Formula, Space group, Functional, Remark, Result
Eu(OH)Cl, P63mc, r²SCAN+rVV10, -, total magnetic moment 7.0 μB/formula unit
RbCuTe, P63/mmc, r²SCAN+rVV10, -, total spin moment 0.00 μB/formula unit
BaCuScSe3, C2/m, vdW-DF3-opt2, -, net magnetic moment 0.00 μB per formula unit
Ti4Mn4Al, Pmma, DFT (PBEsol), -, net moment 2.86 μB/formula unit
MgZn5O6, Cm, r2SCAN meta-GGA, -, net moment m per formula unit 0.00 Bohr magnetons
NiFeS2, P-4m2, HISS, another spin order may be lower, magnetic moment 1.0 μB per formula unit
CuGeF6, P-1, WC, other calculations of this phase find no net moment, magnetic moment 1.00 μB/formula unit
Sn7GeO16, Immm, r2SCAN meta-GGA, -, magnetic moment 0.00 μB per formula unit
MgHg3As16, P-1, r2SCAN meta-GGA, -, magnetic moment 0.00 μB per formula unit
Li10Pb2O7, C2/m, r2SCAN meta-GGA, -, magnetic moment 0.00 μB per formula unit
Cd2P2O7, P-1, r²SCAN+rVV10, -, total magnetic moment 0.00 μB per formula unit
ZrI, P4/nmm, r²SCAN+rVV10, -, magnetic moment 0.00 μB per formula unit
Sn4Sb, R-3m, r2SCAN meta-GGA, -, total spin moment per formula unit 0.00 μB
Ba(O2)Cl, P-4m2, r2SCAN meta-GGA, the magnetic order is undecided, total spin moment 1.0 μB per formula unit
Fe7Co4Ni3, P4mm, DFT (PBEsol), another spin order may be lower, magnetic moment per formula unit 27.69 μB
Rb2Mn3Cl12, P-4, DFT (PBE), -, total spin moment 11.55 μB/formula unit
Ti2OSe2, P-3m1, r²SCAN+rVV10, the magnetic order is undecided, net moment m per formula unit 0.00 Bohr magnetons
Ac2CoAlO6, Fm-3m, r²SCAN+U, -, magnetic moment 0.00 μB per formula unit
Cs2Fe3TiF12, C2/m, r2SCAN meta-GGA, another spin order may be lower, total spin moment per formula unit 3.94 μB
LaMnPS, P4/nmm, PW91, another spin order may be lower, net magnetic moment 1.71 μB per formula unit
ZnW6O12, R-3, r2SCAN meta-GGA, -, magnetic moment 0.00 μB per formula unit
Cs4FeGa3S8, P1, r2SCAN meta-GGA, -, net moment m per formula unit 0.00 Bohr magnetons
Fe2Ga, P-3m1, rMGGAC, -, total magnetic moment 5.09 μB/formula unit
KHgF3, Pmma, r2SCAN meta-GGA, -, net moment per formula unit 0.00 μB
ScNiAl2, Cmcm, r2SCAN meta-GGA, -, total spin moment 0.00 μB per formula unit
Hf4InN, P2/m, DFT (PBEsol), -, magnetic moment per formula unit 0.00 μB
Ca2CdP2, Cmc21, HSE06 hybrid DFT, -, net moment per formula unit 0.00 μB
Hf5Fe2Cu, R-3m, r2SCAN meta-GGA, the magnetic order is undecided, magnetic moment per formula unit 2.35 μB
Ru2HfSi, Fm-3m, r²SCANh, -, net moment per formula unit 0.00 μB
La2CoNi3Ge4, P-4m2, r2SCAN meta-GGA, -, magnetic moment 0.00 μB/formula unit
BaCuScS3, Cmcm, DFT (PBE), -, total spin moment 0.00 μB per formula unit
TiV7C8, Fm-3m, r2SCAN meta-GGA, -, net moment m per formula unit 0.00 Bohr magnetons